Formula & Space group & Functional & Calculated band gap with spin-orbit coupling [eV] \\
\hline
V₂RuIr & Cmcm & r2SCAN & 0.00 \\